First-principles data

At the Boltzmann equation in r2SCAN level, La3ZnCrS7 (lanthanum zinc chromium sulfide) (P63) shows a relative coherence contribution to the lattice thermal conductivity at 300 K (BTE, r2SCAN) of 9.94 % and a mean phonon Γ/ω (r2SCAN, 300 K) of 1.8 %.
According to Boltzmann equation in r2SCAN, RbB2AsO6 (I-42d) has a relative coherence contribution to the lattice thermal conductivity at 300 K (BTE, r2SCAN) of 42.77 %, a max/min LTC anisotropy at 300 K (DFT-r2SCAN + BTE) of 1.17, a minimum over directions of the lattice thermal conductivity κ_l at 300 K from r2SCAN Boltzmann transport of 1.63 W/(m·K), a r2SCAN BTE mode-averaged phonon linewidth normalized by frequency at 300 K of 3.10 % and a directionally averaged lattice contribution to the thermal conductivity at 300 K (DFT, r2SCAN) of 1.82 W/(m·K).
At the Boltzmann equation in r2SCAN level, Zn2NI (Pnma) shows a relative coherence contribution to the lattice thermal conductivity at 300 K (BTE, r2SCAN) of 16.00 %, a max/min LTC anisotropy at 300 K (DFT-r2SCAN + BTE) of 1.41, a minimum over directions of the lattice thermal conductivity κ_l at 300 K from r2SCAN Boltzmann transport of 1.38 W/(m·K), a r2SCAN BTE mode-averaged phonon linewidth normalized by frequency at 300 K of 5.50 % and a directionally averaged lattice contribution to the thermal conductivity at 300 K (DFT, r2SCAN) of 1.7 W/(m·K).
As measured, MgSiN2 (Pna21) has a thermal conductivity of 23 W/(m K) (ceramic, 300 K). At the Boltzmann equation in r2SCAN+rVV10 level, beta-NaFeO2-type magnesium silicon nitride shows a relative coherence contribution to the lattice thermal conductivity at 300 K (BTE, r2SCAN) of 0.53 %, a max/min LTC anisotropy at 300 K (DFT-r2SCAN + BTE) of 1.15, a minimum over directions of the lattice thermal conductivity κ_l at 300 K from r2SCAN Boltzmann transport of 54.49 W/(m·K), a r2SCAN BTE mode-averaged phonon linewidth normalized by frequency at 300 K of 0.40 %, an average κ_L at 300 K (BTE, r2SCAN) of 59.64 W/(m·K) and a mean phonon thermal conductivity κ_ph at 300 K and 20 nm grain size calculated using r2SCAN with van der Waals corrections of 10.6 W/(m·K).